{"compound": "MgZnO2", "space_group": "P3m1", "system": "(11-20) surface, ending in MgZnO2 over MgZnO2", "method": "r2SCAN", "calculated Eg(surface) [eV]": 2.49}
{"compound": "metavariscite (AlPO₄·2H₂O)", "system": "(0 0 1) surface, top layer a half layer of H, then O, H, O, O, PH, AlO, O, H, O and OH", "method": "r2SCAN", "calculated Eg(surface) [eV]": 5.81}
{"compound": "Zn₂Te₃O₈(0 0 1) slab", "space_group": "No. 15", "system": "top layer O, then Te", "method": "r2SCAN", "calculated Eg(surface) [eV]": 3.89}
{"compound": "Ba2CaTe3", "space_group": "P-3m1", "system": "(10-12) surface, ending in Ba2CaTe3 over Ba2CaTe3", "method": "r2SCAN+rVV10", "calculated Eg(surface) [eV]": 1.79}
{"compound": "YB3O6", "space_group": "Ibam", "system": "(010) surface, ending in B over O", "method": "r2SCAN", "calculated Eg(surface) [eV]": 5.64}
{"compound": "Ge₄Te₃Se(1 0 1̄) slab", "space_group": "No. 13", "system": "top layer Ge₄Te₃Se, then Ge₄Te₃Se", "method": "r2SCAN+rVV10", "calculated Eg(surface) [eV]": 0.32}